First-principles data

BEEF-vdW predicts that Pb2Se3Sn2Te in Pmm2 has a unit cell volume of 253.7 Å³, a number of atoms in the cell of 8 and a volume per atom of 31.72 Å³.
SevenNet-l3i5+D3(BJ) (machine-learned potential) predicts that Cl3K2Rb in P-3m1 has a unit cell volume of 193.9 Å³ and a number of atoms in the cell of 6.
CHGNet 0.3.0 (machine-learned potential) predicts that FeBi2F8 in C2/m has a unit cell volume of 332.8 Å³ and a number of formula units Z of 2.
GGA-PBEsol predicts that TiV3 in Cmcm has a unit cell volume (16 atoms) of 221.2 Å³.
LDA predicts that Cd3Te4Zn in P-43m has a unit cell volume of 254.1 Å³ and a number of formula units Z of 1.
HSE06 predicts that disodium trititanate in P21/m has a unit cell volume (24 atoms) of 289.4 Å³ and a volume per atom of 12.06 Å³.
GGA-PBEsol predicts that AlInO3 in R-3c has a unit cell volume (hexagonal axes) of 298.1 Å³ and a number of atoms in the cell of 30.
rev-vdW-DF2 gives Pd2Se3Te in P21 a unit cell volume of 256.1 Å³, a number of atoms in the cell of 12 and a volume per atom of 21.34 Å³.
HSE06 predicts that Li3Ag2HgAt6 in P31m has a unit cell volume of 477.4 Å³, a number of atoms in the cell of 12 and a volume per atom of 39.78 Å³.
revTPSS predicts that ScOsSi3 in Cmmm has a unit cell volume of 332.2 Å³ and a number of atoms in the cell of 20.
rVV10 predicts that Sn2Te3 in C2/m has a unit cell volume (10 atoms) of 334.3 Å³.
GGA-PBEsol gives CoFe5Pt in R3m a unit cell volume (hexagonal axes) of 252.6 Å³ and a number of formula units Z of 3.
GGA-PBE predicts that MgO2Zn in R-3m has a unit cell volume (hexagonal axes) of 118.7 Å³ and a number of atoms in the cell of 12.
r²SCAN predicts that CeGaNi in P-62m has a unit cell volume (Z = 3) of 161.5 Å³.
LDA predicts that AgPd2Zr in P63/mmc has a unit cell volume of 136.4 Å³, a number of formula units Z of 2 and a volume per atom of 17.05 Å³.
r²SCAN predicts that potassium molybdate(VI) in Pna21 has a unit cell volume (Z = 4) of 522.2 Å³ and a volume per atom of 18.65 Å³.
mBEEF gives Si5Sn in P3m1 a unit cell volume of 132.9 Å³ and a number of formula units Z of 1.
GGA-PBEsol gives Cd2SnGeAs4 in Ama2 a unit cell volume of 855.2 Å³, a number of formula units Z of 4 and a volume per atom of 26.72 Å³.
GGA-PBEsol gives AgIn2Ni2 in P3m1 a unit cell volume of 83.19 Å³ and a number of atoms in the cell of 5.
GGA-PBE gives AlMg10Tl in C2 a unit cell volume (Z = 2) of 539.4 Å³.
r²SCAN predicts that KBiSSe in R3m has a unit cell volume (hexagonal axes) of 346.7 Å³ and a number of formula units Z of 3.
PBE+U gives F11NaTi2V in C2/m a unit cell volume of 402.3 Å³ and a number of formula units Z of 2.
r²SCAN predicts that Ge3Pd4Sn in Pm has a unit cell volume of 136.1 Å³, a number of formula units Z of 1 and a volume per atom of 17.01 Å³.
PET-OMAD-S (machine-learned potential) gives NbO2 in C2/m a unit cell volume of 318.8 Å³, a number of formula units Z of 8 and a volume per atom of 13.28 Å³.
r²SCAN gives AsNb2P3Ta2 in Cm a unit cell volume of 259.9 Å³ and a number of formula units Z of 2.
r2SCAN+rVV10 gives AuCdSn in P63/mmc a unit cell volume (Z = 2) of 129.9 Å³ and a volume per atom of 21.65 Å³.
GGA-PBEsol predicts that stannite-type copper magnesium tin selenide has a unit cell volume of 379.0 Å³ and a number of formula units Z of 2.
PET-MAD-S 1.6 (machine-learned potential) predicts that AgAuHf8Rh2 in I4/mmm has a unit cell volume of 468.4 Å³, a number of formula units Z of 2 and a volume per atom of 19.52 Å³.
GGA-PBE gives hcp zinc metal a unit cell volume (2 atoms) of 29.14 Å³.
rev-vdW-DF2 gives LiNe63 in Fm-3m a unit cell volume (256 atoms) of 6106 Å³.
PET-MAD-S 1.6 (machine-learned potential) gives BCSc6 in P2/m a unit cell volume (Z = 1) of 163.8 Å³.
MACE-MPA-0 (machine-learned potential) predicts that GaIn3Se4 in I-42m has a unit cell volume of 452.7 Å³ and a number of formula units Z of 2.